Computed values

At the r2SCAN level, Fe2Pt9W [P4/mmm, No. 123] shows a C11 of 353 GPa, a C12 of 209 GPa, a C13 of 209 GPa, a C33 of 349 GPa, a C44 of 126 GPa and a C66 of 126 GPa. At the r2SCAN level, InPd3Ti [C2/c, No. 15] shows a C11 of 268 GPa, a C12 of 128 GPa, a C13 of 97.8 GPa, a C22 of 246 GPa, a C23 of 118 GPa and a C33 of 266 GPa. According to r2SCAN, Cu2InS2Te [Cc, No. 9] has a C46 of -5.5 GPa. According to r²SCAN+rVV10, C6H11NO2 [P-1, No. 2] has a C24 of -2.3 GPa, a C25 of 0.7 GPa, a C26 of -8.1 GPa, a C34 of -2.1 GPa, a C35 of 0.8 GPa and a C36 of -2.0 GPa. At the r²SCAN+U level, F6MnNaRb2 [I4/mmm, No. 139] shows a C11 of 82.1 GPa, a C12 of 30.8 GPa, a C13 of 26.6 GPa, a C33 of 87.8 GPa, a C44 of 26.3 GPa and a C66 of 24.5 GPa. According to r²SCAN+rVV10, Ba2S6Tl3U [C2/m, No. 12] has a C46 of 9.0 GPa. According to r2SCAN, CuGaV [I4mm, No. 107] has a C11 of 240 GPa, a C12 of 52.7 GPa, a C13 of 107 GPa, a C33 of 192 GPa, a C44 of 103 GPa and a C66 of 35.7 GPa. At the r²SCAN+rVV10 level, C16H16N2O4 [P-1, No. 2] shows a C44 of 6.7 GPa, a C55 of 7.9 GPa, a C66 of 10.9 GPa, a C14 of -2.3 GPa, a C15 of 0.3 GPa and a C16 of -4.8 GPa. According to r2SCAN, BaB5O7F3 [Cmc21] has a C11 of 183 GPa, a C12 of 3.8 GPa, a C13 of 14.1 GPa, a C22 of 59.6 GPa, a C23 of 4.2 GPa and a C33 of 47.7 GPa. At the r²SCAN+rVV10 level, C9H12O8Zn [P-1, No. 2] shows a C45 of -4.7 GPa, a C46 of -3.6 GPa and a C56 of 1.5 GPa. At the r2SCAN level, Ag8Mg [I4/mmm, No. 139] shows a C11 of 149 GPa, a C12 of 55.1 GPa, a C13 of 86.2 GPa, a C33 of 117 GPa, a C44 of 44.6 GPa and a C66 of 14.5 GPa. At the r²SCAN+rVV10 level, C5H4MnN2O5 [P2_1, No. 4] shows a C46 of -0.1 GPa. According to r2SCAN, Cu5Mg13Y5 [Cmcm, No. 63] has a C44 of 29.5 GPa, a C55 of 47.7 GPa and a C66 of 51.0 GPa. At the r2SCAN level, Ni2RhSc8 [C2/m, No. 12] shows a C11 of 121 GPa, a C12 of 59.2 GPa, a C13 of 63.6 GPa, a C22 of 130 GPa, a C23 of 60.3 GPa and a C33 of 130 GPa. At the r2SCAN level, C15 Co2Ti [Fd-3m, No. 227] shows a C11 of 250 GPa, a C12 of 142 GPa and a C44 of 103 GPa. At the r2SCAN level, Ga2Mg8Ni [C2/m, No. 12] shows a C44 of 39.8 GPa, a C55 of 19.3 GPa, a C66 of 24.9 GPa, a C15 of -9.2 GPa, a C25 of 0.2 GPa and a C35 of 10.7 GPa.